Computed values

compound; space group; theory; energy above hull [meV/atom]; density [g/cm³]
BaLa4Co5O15; P-1; r²SCAN+U; 22; 6.90